Computed values

Calculations on Ga3Al2As5 [I-4m2] (+3% uniaxial strain along [100], other dimensions held) with r²SCAN yield a direction-averaged hole mass m_h (harmonic mean) of 0.195 m₀, a strain energy of 8.610 meV/atom and a σ_uniaxial (tensile > 0) of 4.010 GPa.
Calculations on LiTlRuH6 [P312] with r²SCAN yield a direction-averaged hole mass m_h (harmonic mean) of 0.474 m₀.